Computed values

When FeCoP2 (Pmc2_1) is calculated with r²SCAN, the magnetisation μ_0M is 0.063 T and the spin polarization at E_F is 18 %. We ran r²SCAN on UNiC2 (P4/nmm) and found that its magnetisation μ_0M is 0.47 T and its spin polarization at E_F is 38 %.